Calculated properties

WCr2 (Fd-3m, No. 227) / DFT (r2SCAN) / electrons per atom (filled shells, W 5d): 4.9 / band centre from the Fermi level (filled shells, W 5d): -2.78 eV / electrons per atom (filled shells, Cr 3d): 5.2 / band centre from the Fermi level (filled shells, Cr 3d): -2.34 eV
BaPtGe3 (I4mm) / DFT (r2SCAN) / rms displacement at 298 K (Ba, c): 0.084 Å / rms displacement at 298 K (Ba, perpendicular to c): 0.085 Å / rms displacement at 298 K (Pt, c): 0.076 Å / rms displacement at 298 K (Pt, perpendicular to c): 0.076 Å / rms displacement at 298 K (Ge, c): 0.082 Å / rms displacement at 298 K (Ge, perpendicular to c): 0.090 Å
La3Pt8Al (R3m, No. 160) / DFT (r2SCAN) / states at the Fermi level per eV per atom of its element (La 5d): 0.62 / states at the Fermi level per eV per atom of its element (La 4f): 0.087 / states at the Fermi level per eV per atom of its element (Pt 5d): 0.34 / states at the Fermi level per eV per atom of its element (Al 3p): 0.83
Zr5Ni (Cm, No. 8) / DFT (r2SCAN) / absorption of a small sphere in water (400 to 700 nm): 13 μm²/μm³ / absorption of a small sphere in water (700 to 1350 nm): 4.1 μm²/μm³
Ta2Ir2GaSb (I-42d, No. 122) / DFT (r2SCAN) / mean on site force constant (Ta): 260 N/m / mean on site force constant (Ir): 280 N/m / mean on site force constant (Ga): 134 N/m / mean on site force constant (Sb): 235 N/m
Ga3AlAsN3 (Pm, No. 6) / MACE-MPA-0 (machine-learned potential) / lowest optical phonon at the zone centre (negative if imaginary): 84.59 cm⁻¹
hafnium disulfate (Pnma, No. 62), at 300 K / DFT (r2SCAN) / lattice thermal conductivity in 100 nm grains: 1.2 W/(m K) / isochoric heat capacity: 2.25 MJ/(m³ K)
Ag3SnBr2F6 (C2/m, No. 12) / DFT (r2SCAN) / field gradient Vzz (Sn): 4.16 ×10²¹ V/m² / field gradient's asymmetry (Sn): 0.61 / field gradient Vzz (Br): 24.9 ×10²¹ V/m² / field gradient's asymmetry (Br): 0.40 / quadrupole coupling size (Br): 186 MHz / highest NQR line (Br): 95.2 MHz
vanadium diantimonide (C2/m, No. 12) / DFT (r2SCAN) / states at Fermi level with spin-orbit coupling: 0.19 per eV per atom
Li2ZrAs2 (P-3m1, No. 164) / DFT (r2SCAN) / interband ε2 (3 eV): 5.0 / interband ε2 (5 eV): 9.3
Rb4NaPu3O12 (C2/m) / r2SCAN+U / other spins edge below the valence band top: 0.58 eV / other spins edge above the conduction band bottom: 0.36 eV
cubic NiAl(110) with a hexagonal Ti3Se4(10-10) overlayer / r2SCAN+rVV10 / work of separation: 1.43 J/m² / shortest distance across: 2.40 Å / contact potential: -1.27 eV